First-principles data

formula	symmetry	method	result
AcInLi2O4	I-42m, No. 121	DFT (r2SCAN)	unit-cell volume 210.7 Å³; number of formula units Z 2
BFePt	Fmmm, No. 69	MACE-MPA-0 (machine-learned potential)	unit cell volume (Z = 8) 259.8 Å³
BeCu4Hf	R3m, No. 160	DFT (r2SCAN)	unit cell volume (hexagonal axes, Z = 3) 223.2 Å³; volume per atom 12.40 Å³
β-O4SiSr2	P2_1/c, No. 14	DFT (r2SCAN)	unit cell volume 391.4 Å³; number of formula units Z 4; volume per atom 13.98 Å³
Mg2SiO4	I-42d	PET-MAD-S 1.6 (machine-learned potential)	unit cell volume 308.1 Å³; number of formula units Z 4; volume per atom 11.00 Å³
Al2Ga2Ir3PtZr4	Imm2, No. 44	DFT (r2SCAN)	cell volume V (24 atoms) 416.1 Å³; volume per atom 17.34 Å³
K4MgMoN4	Pban, No. 50	DFT (PBEsol)	cell volume V (20 atoms) 365.8 Å³; volume per atom 18.29 Å³
SnWO5	I4mm	MACE-MPA-0 (machine-learned potential)	conventional cell volume (14 atoms) 271.3 Å³
B2 AuMg	-	DFT (r2SCAN)	volume of the conventional unit cell 34.86 Å³; number of atoms in the cell 2; volume per atom 17.43 Å³
LaNi3	R-3m	DFT (r2SCAN)	cell volume V (hexagonal axes, Z = 9) 541.1 Å³
Br6Cs2HgPt	I4/mmm, No. 139	DFT (r2SCAN)	cell volume V 705.2 Å³; number of formula units Z 2; volume per atom 35.26 Å³
As2K4Ni	R-3m, No. 166	r2SCAN+rVV10	unit cell volume (hexagonal axes, Z = 3) 720.5 Å³
Bi3Se4	R-3m, No. 166	PBE+D3(BJ)	unit cell volume (hexagonal axes, 21 atoms) 595.2 Å³; volume per atom 28.34 Å³
Ca8CsGa9O42Si6Ta2Te	P1, No. 1	r2SCANh	cell volume V (69 atoms) 868.7 Å³
Li3PS4	I-42m, No. 121	DFT (PBEsol)	conventional cell volume 306.2 Å³; number of formula units Z 2
FeIP	Pmn2_1, No. 31	PBEsol+U	unit cell volume 105.0 Å³; number of atoms in the cell 6